At the SevenNet-0 (machine-learned potential) level, LuGaO3 (space group P63/mmc) shows a cell volume V of 121.2 Å³ and a number of formula units Z of 2.
At the PET-OMat-S+D3(BJ) (machine-learned potential) level, CsVBr3 (space group P63/mmc) shows a unit cell volume (Z = 2) of 315.3 Å³.
According to DFT-r2SCAN, Hf2Zr5B4N4 (space group R-3m) has a cell volume V (hexagonal axes, 45 atoms) of 542.7 Å³.
At the DFT-r2SCAN level, Cr2 Pt1 Rh9 (space group P-1, No. 2) shows a unit cell volume (Z = 1) of 165.1 Å³.
According to MS2, Co1 In1 Mn2 (space group F-43m, No. 216) (remark: not the ground state) has a unit cell volume of 227.9 Å³ and a number of formula units Z of 4.
At the MACE-MPA-0 (machine-learned potential) level, Ca1 O6 Pb1 Sn2 (space group P4/mmm, No. 123) shows a conventional cell volume (Z = 1) of 136.6 Å³.
At the DFT-PBE level, MAX-phase niobium gallium carbide shows a conventional cell volume of 116.4 Å³ and a number of atoms in the cell of 8.
According to DFT-HSE06, h-zirconium ruthenium phosphide has a unit cell volume (9 atoms) of 134.8 Å³.
At the DFT-r2SCAN level, HoScS3 (space group R32) shows a volume of the conventional unit cell (hexagonal axes, 30 atoms) of 690.9 Å³.
According to DFT-r2SCAN, In1 W3 (space group Pm-3n, No. 223) has a unit cell volume (Z = 2) of 133.1 Å³ and a volume per atom of 16.63 Å³.
At the DFT-PBE level, B3 Mn5 (space group I4/mcm, No. 140) shows a volume of the conventional unit cell of 285.8 Å³, a number of atoms in the cell of 32 and a volume per atom of 8.930 Å³.
At the MACE-MPA-0 (a learned potential that was trained on PBE), at its own relaxed structure and not DFT's level, C15 LuIr2 shows a unit-cell volume of 423.8 Å³ and a number of atoms in the cell of 24.
According to BEEF-vdW, TaAu4 (space group C2/m) has a unit cell volume (Z = 2) of 180.9 Å³.
According to DFT-r2SCAN, Al2 K2 S1 Se3 (space group P1, No. 1) has a cell volume V of 234.4 Å³ and a number of formula units Z of 1.
According to PET-MAD-S 1.6 (machine-learned potential), Ca1 H6 Ti1 (space group R-3m, No. 166) has a unit-cell volume (hexagonal axes, 24 atoms) of 230.3 Å³.
At the DFT-r2SCAN level, Pd3 Pt1 Si8 (space group Pm-3m, No. 221) shows a unit cell volume (Z = 1) of 192.1 Å³.
According to rev-vdW-DF2, Cd1 Mg1 O4 Pb2 (space group P4mm, No. 99) has a volume of the unit cell of 131.6 Å³, a number of atoms in the cell of 8 and a volume per atom of 16.45 Å³.
According to DFT-PBEsol, Ag1 In4 Y5 (space group P4/mmm, No. 123) has a cell volume V of 248.3 Å³ and a number of atoms in the cell of 10.
At the MS-PBEl level, Pd3 Si2 (space group P-3m1, No. 164) shows a unit-cell volume (5 atoms) of 74.28 Å³ and a volume per atom of 14.86 Å³.
At the DFT-r2SCAN level, Ga1 In2 Mg6 (space group P-62m, No. 189) shows a unit-cell volume of 194.9 Å³ and a number of formula units Z of 1.
According to r2SCAN+rVV10, Cu2 Ga2 La1 (space group P4/nmm, No. 129) has a cell volume of 180.9 Å³ and a number of formula units Z of 2.
According to PW91, TlBiSe2 (space group R-3m) has a unit cell volume (hexagonal axes, 12 atoms) of 373.2 Å³.
At the DFT-PBEsol level, Ag1 Co2 Zr2 (space group Immm, No. 71) shows a conventional cell volume (Z = 2) of 159.5 Å³ and a volume per atom of 15.95 Å³.
According to DFT-r2SCAN, Pb3 Se1 Sn2 Te4 (space group I4/mmm, No. 139) has a conventional cell volume (20 atoms) of 657.0 Å³.